Calculated properties

With r2SCAN+rVV10, we obtain for ferroelectric Sn$_2$P$_2$S$_6$ a mean on-site force constant Φ$_{ii}$ of Sn of 55 N/m, a mean on-site force constant Φ$_{ii}$ of P of 370 N/m and a mean on-site force constant Φ$_{ii}$ of S of 140 N/m.
Calculations on As1 Fe1 O4 (Imma) with r2SCAN+U yield a mean on-site force constant Φ$_{ii}$ of Fe of 242 N/m, a mean on-site force constant Φ$_{ii}$ of As of 748 N/m and a mean on-site force constant Φ$_{ii}$ of O of 267 N/m.